DFT results

Within r2SCAN, Yb4Se3S (space group Pm-3m, no. 221) is found to have a cell volume of 191.2 Å³, a number of atoms in the cell of 8 and a volume per atom of 23.91 Å³.